Simulation summary

Tb3Pt2Ga9 (No. 71) was studied in r²SCAN, where its C44 equals 73.9 GPa, its C55 equals 84.0 GPa and its C66 equals 41.7 GPa.